We ran PET-OMAD-S (machine-learned potential) on ordered Si₀.₁Ge₀.₉ (space group I-4m2) (-1.6% strain applied along the [110] axis) and found that its lowest optical phonon frequency at Γ (imaginary shown as negative) is 59.33 cm^-1.